First-principles data

1. SrSn2P2 [R-3m]: r2SCAN with spin-orbit coupling inversion energy by r2SCAN (negative if inverted) 0.11 eV
2. Li2CaPb [Fm-3m]: r2SCAN with spin-orbit coupling inversion energy by r2SCAN (negative if inverted) -0.43 eV
3. Bi2CaTe4 [R-3m, no. 166]: r2SCAN with spin-orbit coupling inversion energy by r2SCAN (negative if inverted) -0.08 eV